Crystal & Symmetry & Method & E_form [eV per atom] \\
\hline
Ag2P3 & C2/m, no. 12 & r2SCAN & -0.03 \\
Si2H4Cl3 & P1 & PBE+D3 & -0.45 \\